{"formula": "ZrMnCu4", "sg": "F-43m", "xc": "r2SCAN meta-GGA", "400–700 nm absorption cross section per volume of a sphere in water in the small-particle limit [μm²/μm³]": 16, "700–1350 nm absorption cross section per volume of a sphere in water in the small-particle limit [μm²/μm³]": 5.2}
{"formula": "Rh3Te2–4H-SiC(0001) interface", "xc": "r2SCAN meta-GGA", "interfacial energy [J m⁻²]": 0.67}
{"formula": "chalcopyrite Ga2AsP", "sg": "I-42d, tetragonal", "case": "P(Ga)", "xc": "r2SCAN with HSE06 band edges", "(+2/+1) double donor level above the valence band [eV]": 0.74, "(+2/+1) double donor level below the conduction band [eV]": 1.32, "(+1/0) donor level above the valence band [eV]": 0.98, "(+1/0) donor level below the conduction band [eV]": 1.07, "(0/-1) acceptor level above the valence band [eV]": 1.62, "(0/-1) acceptor level below the conduction band [eV]": 0.43}
{"formula": "PbZn3Se2Te2", "sg": "R3m, rhombohedral", "xc": "DFT-LDA", "hole conductivity effective mass (directional harmonic mean) [m_0]": 0.365}